DFT results

We ran r²SCAN on CaRhPN (P4/nmm) and found that its EFG tensor eigenvalue Vzz for Ca is -2.57 ×10²¹ V/m², its asymmetry parameter η of the Ca EFG tensor is 0.00, its magnitude of CQ(Ca) is 2.54 MHz, its Ca NQR frequency ν_NQR (highest line) is 0.544 MHz, its EFG tensor eigenvalue Vzz for Rh is 0.61 ×10²¹ V/m² and its asymmetry parameter η of the Rh EFG tensor is 0.00. We ran r2SCAN+rVV10 on RbPbCuS2 (P2/c) and found that its EFG tensor eigenvalue Vzz for Cu is -11.2 ×10²¹ V/m², its asymmetry parameter η of the Cu EFG tensor is 0.12, its magnitude of CQ(Cu) is 59.5 MHz, its Cu NQR frequency ν_NQR (highest line) is 29.8 MHz, its EFG tensor eigenvalue Vzz for S is -4.12 ×10²¹ V/m² and its asymmetry parameter η of the S EFG tensor is 0.21. We ran r2SCAN+rVV10 on Tl3OBr (P6_3/mmc, No. 194) and found that its EFG tensor eigenvalue Vzz for Tl is -24.9 ×10²¹ V/m², its asymmetry parameter η of the Tl EFG tensor is 0.92, its EFG tensor eigenvalue Vzz for O is -1.30 ×10²¹ V/m², its asymmetry parameter η of the O EFG tensor is 0.00, its magnitude of CQ(O) is 0.807 MHz and its O NQR frequency ν_NQR (highest line) is 0.242 MHz. When SrRuIrSi2 (I-4m2, No. 119) is calculated with r²SCAN, the EFG tensor eigenvalue Vzz for Sr is -7.49 ×10²¹ V/m², the asymmetry parameter η of the Sr EFG tensor is 0.00, the magnitude of CQ(Sr) is 55.2 MHz, the Sr NQR frequency ν_NQR (highest line) is 9.20 MHz and the asymmetry parameter η of the Ru EFG tensor is 0.00. We ran r²SCAN on LaIrIn4Ga (P4/mmm) and found that its EFG tensor eigenvalue Vzz for La is 1.53 ×10²¹ V/m², its asymmetry parameter η of the La EFG tensor is 0.00, its magnitude of CQ(La) is 7.63 MHz, its La NQR frequency ν_NQR (highest line) is 1.63 MHz, its EFG tensor eigenvalue Vzz for In is 23.3 ×10²¹ V/m² and its asymmetry parameter η of the In EFG tensor is 0.46. When TlCaBiF6 (P-31c) is calculated with r²SCAN, the EFG tensor eigenvalue Vzz for Tl is 1.36 ×10²¹ V/m², the asymmetry parameter η of the Tl EFG tensor is 0.00, the EFG tensor eigenvalue Vzz for Ca is 2.28 ×10²¹ V/m², the asymmetry parameter η of the Ca EFG tensor is 0.00, the magnitude of CQ(Ca) is 2.25 MHz and the Ca NQR frequency ν_NQR (highest line) is 0.481 MHz. We ran r²SCAN on BaPtSi (P2_13, No. 198) and found that its EFG tensor eigenvalue Vzz for Ba is -6.11 ×10²¹ V/m², its asymmetry parameter η of the Ba EFG tensor is 0.00, its magnitude of CQ(Ba) is 34.9 MHz, its Ba NQR frequency ν_NQR (highest line) is 17.4 MHz, its EFG tensor eigenvalue Vzz for Si is 4.17 ×10²¹ V/m² and its asymmetry parameter η of the Si EFG tensor is 0.00. We ran r2SCAN+rVV10 on CaScBi (P4/nmm, No. 129) and found that its EFG tensor eigenvalue Vzz for Ca is -1.44 ×10²¹ V/m², its asymmetry parameter η of the Ca EFG tensor is 0.00, its magnitude of CQ(Ca) is 1.42 MHz, its Ca NQR frequency ν_NQR (highest line) is 0.305 MHz, its EFG tensor eigenvalue Vzz for Sc is -1.75 ×10²¹ V/m² and its asymmetry parameter η of the Sc EFG tensor is 0.42. We ran r²SCAN on SrAg2O3 (Pmmn, No. 59) and found that its EFG tensor eigenvalue Vzz for Ag is -9.52 ×10²¹ V/m², its asymmetry parameter η of the Ag EFG tensor is 0.62, its EFG tensor eigenvalue Vzz for Sr is 3.89 ×10²¹ V/m², its asymmetry parameter η of the Sr EFG tensor is 0.76, its magnitude of CQ(Sr) is 28.7 MHz and its Sr NQR frequency ν_NQR (highest line) is 4.55 MHz. When SrAl3(BO3)4 (R32, No. 155) is calculated with r²SCAN, the EFG tensor eigenvalue Vzz for Sr is -2.85 ×10²¹ V/m², the asymmetry parameter η of the Sr EFG tensor is 0.00, the magnitude of CQ(Sr) is 21.0 MHz, the Sr NQR frequency ν_NQR (highest line) is 3.50 MHz, the EFG tensor eigenvalue Vzz for Al is 1.26 ×10²¹ V/m² and the asymmetry parameter η of the Al EFG tensor is 0.02. When iron pernitride (Pnnm, No. 58) is calculated with r²SCAN, the EFG tensor eigenvalue Vzz for Fe is 11.8 ×10²¹ V/m², the asymmetry parameter η of the Fe EFG tensor is 0.76, the EFG tensor eigenvalue Vzz for N is 4.01 ×10²¹ V/m², the asymmetry parameter η of the N EFG tensor is 0.24, the magnitude of CQ(N) is 1.98 MHz and the N NQR frequency ν_NQR (highest line) is 1.61 MHz. When NiCr3(OH)6Cl2 (R-3m) is calculated with r2SCAN+U, the EFG tensor eigenvalue Vzz for Ni is -0.60 ×10²¹ V/m², the asymmetry parameter η of the Ni EFG tensor is 0.00, the magnitude of CQ(Ni) is 2.34 MHz, the Ni NQR frequency ν_NQR (highest line) is 1.17 MHz, the EFG tensor eigenvalue Vzz for Cr is 1.72 ×10²¹ V/m² and the asymmetry parameter η of the Cr EFG tensor is 0.25.